Simulation summary

Fe1 Pd1 Sc2 [No. 123] was studied in r²SCAN, where its Sc 3d partial density of states at the Fermi level per eV per Sc atom equals 0.57, its Fe 3d partial density of states at the Fermi level per eV per Fe atom equals 1.71 and its Pd 4d partial density of states at the Fermi level per eV per Pd atom equals 0.12. Within r²SCAN, La12 Sc1 Sn3 [No. 123] is found to have a La 5d partial density of states at the Fermi level per eV per La atom of 1.16, a La 4f partial density of states at the Fermi level per eV per La atom of 0.14, a Sc 3d partial density of states at the Fermi level per eV per Sc atom of 0.95, a Sn 5s partial density of states at the Fermi level per eV per Sn atom of 0.020 and a Sn 5p partial density of states at the Fermi level per eV per Sn atom of 0.39. Ho2Fe3Si5 [P4/mnc] was studied in r²SCAN, where its Ho 5d partial density of states at the Fermi level per eV per Ho atom equals 0.26, its Fe 3d partial density of states at the Fermi level per eV per Fe atom equals 0.61 and its Si 3p partial density of states at the Fermi level per eV per Si atom equals 0.10. Al6 La2 Ni1 Si4 [No. 166] was studied in r²SCAN, where its La 5d partial density of states at the Fermi level per eV per La atom equals 0.44, its La 4f partial density of states at the Fermi level per eV per La atom equals 0.058, its Ni 3d partial density of states at the Fermi level per eV per Ni atom equals 0.15, its Al 3p partial density of states at the Fermi level per eV per Al atom equals 0.13 and its Si 3p partial density of states at the Fermi level per eV per Si atom equals 0.13. La6Zn5Al [Cmmm] was studied in r²SCAN, where its La 5d partial density of states at the Fermi level per eV per La atom equals 1.41, its La 4f partial density of states at the Fermi level per eV per La atom equals 0.15, its Zn 3d partial density of states at the Fermi level per eV per Zn atom equals 0.018 and its Al 3p partial density of states at the Fermi level per eV per Al atom equals 0.67. Au2 La6 Rh1 [No. 14] was studied in r²SCAN, where its La 5d partial density of states at the Fermi level per eV per La atom equals 1.06, its La 4f partial density of states at the Fermi level per eV per La atom equals 0.12, its Rh 4d partial density of states at the Fermi level per eV per Rh atom equals 0.20 and its Au 5d partial density of states at the Fermi level per eV per Au atom equals 0.058. Within r²SCAN, HfIr3B4 [P63/m] is found to have a Hf 5d partial density of states at the Fermi level per eV per Hf atom of 0.45, an Ir 5d partial density of states at the Fermi level per eV per Ir atom of 0.32 and a B 2p partial density of states at the Fermi level per eV per B atom of 0.17. Hf2 Mn1 [No. 164] was studied in r²SCAN, where its Hf 5d partial density of states at the Fermi level per eV per Hf atom equals 0.36 and its Mn 3d partial density of states at the Fermi level per eV per Mn atom equals 0.27. Within r²SCAN, Co4 Ir1 Rh1 [No. 71] is found to have a Co 3d partial density of states at the Fermi level per eV per Co atom of 0.47, a Rh 4d partial density of states at the Fermi level per eV per Rh atom of 0.40 and an Ir 5d partial density of states at the Fermi level per eV per Ir atom of 0.43. Within r²SCAN+rVV10, Ca1 La2 Sb2 [No. 127] is found to have a Ca 3d partial density of states at the Fermi level per eV per Ca atom of 0.21, a La 5d partial density of states at the Fermi level per eV per La atom of 0.43, a La 4f partial density of states at the Fermi level per eV per La atom of 0.045, a Sb 5s partial density of states at the Fermi level per eV per Sb atom of 0.003 and a Sb 5p partial density of states at the Fermi level per eV per Sb atom of 0.049. Within r²SCAN, In5 La6 Mg1 [No. 65] is found to have a La 5d partial density of states at the Fermi level per eV per La atom of 0.86, a La 4f partial density of states at the Fermi level per eV per La atom of 0.071, an In 5s partial density of states at the Fermi level per eV per In atom of 0.033 and an In 5p partial density of states at the Fermi level per eV per In atom of 0.26. Within r²SCAN+rVV10, Ba4InBi8 [Pmm2] is found to have a Ba 5d partial density of states at the Fermi level per eV per Ba atom of 0.20, an In 5s partial density of states at the Fermi level per eV per In atom of 0.10, an In 5p partial density of states at the Fermi level per eV per In atom of 0.14, a Bi 6s partial density of states at the Fermi level per eV per Bi atom of 0.026 and a Bi 6p partial density of states at the Fermi level per eV per Bi atom of 0.40. Within r²SCAN, Fe3 Hf4 Ni1 [No. 47] is found to have a Hf 5d partial density of states at the Fermi level per eV per Hf atom of 0.34, a Fe 3d partial density of states at the Fermi level per eV per Fe atom of 0.44 and a Ni 3d partial density of states at the Fermi level per eV per Ni atom of 0.34. Bi4 Ir1 [No. 88] was studied in r²SCAN+rVV10, where its Ir 5d partial density of states at the Fermi level per eV per Ir atom equals 0.34, its Bi 6s partial density of states at the Fermi level per eV per Bi atom equals 0.033 and its Bi 6p partial density of states at the Fermi level per eV per Bi atom equals 0.32. Au9 Ni4 Zr11 [No. 65] was studied in r²SCAN, where its Zr 4d partial density of states at the Fermi level per eV per Zr atom equals 0.68, its Ni 3d partial density of states at the Fermi level per eV per Ni atom equals 0.23 and its Au 5d partial density of states at the Fermi level per eV per Au atom equals 0.083. Co5 Ga7 La1 [No. 44] was studied in r²SCAN, where its La 5d partial density of states at the Fermi level per eV per La atom equals 0.32, its La 4f partial density of states at the Fermi level per eV per La atom equals 0.062, its Co 3d partial density of states at the Fermi level per eV per Co atom equals 0.64, its Ga 4s partial density of states at the Fermi level per eV per Ga atom equals 0.031 and its Ga 4p partial density of states at the Fermi level per eV per Ga atom equals 0.16.